Computed values

crystal; space group; method; ordinary index no at 589 nm (E ⊥ c); index of refraction along c at a wavelength of 589 nm
CoGaTeO6; P42nm, no. 102; r2SCAN+U shifted to the HSE06 gap; 2.15; 2.31